DFT results

monoclinic Fr2SiB4O9 (C2) by DFT (r2SCAN) => cell volume V 468.8 Å³, number of atoms in the cell 32